First-principles data

r2SCAN meta-GGA run on ThY₂CaC₅ (P2/m) finished: magnetic moment = 0.00 μB per formula unit
DFT (PBEsol) run on ZnWO4 (P2/c) finished: magnetic moment = 0.00 μB per formula unit
r2SCAN+rVV10 run on MnPSe₃ (manganese phosphorus triselenide) (R-3) finished: magnetic moment = 0.00 μB per formula unit
rev-vdW-DF2 run on RuCrCl₆ (R3) (remark: other calculations of this phase find no net moment) finished: magnetic moment = 2.0 μB per formula unit
r2SCAN meta-GGA run on GaCu₂Sc₃ (Fd-3m) finished: magnetic moment = 0.00 μB per formula unit
r2SCAN meta-GGA run on Zn₃TlRbO₄ (C2) finished: magnetic moment = 0.00 μB per formula unit
DFT (PBE) run on VMnP₂ (P-3m1) (remark: other calculations of this phase find no net moment) finished: magnetic moment = 1.26 μB per formula unit
r2SCAN meta-GGA run on Pd₆Ca₂Sb (R-3m) finished: magnetic moment = 0.00 μB per formula unit
r2SCAN meta-GGA run on Ta₂NaBS₂ (P-3m1) finished: magnetic moment = 0.00 μB per formula unit
r2SCAN meta-GGA run on Zn₂Ag₂O₅ (P2/c) finished: magnetic moment = 0.00 μB per formula unit
r2SCAN+U run on CoCrP₂O₈ (P2₁/m) finished: magnetic moment = 1.00 μB per formula unit
r2SCAN meta-GGA run on Co₁₆Zr₃Lu₅ (P3m1) finished: magnetic moment = 18.65 μB per formula unit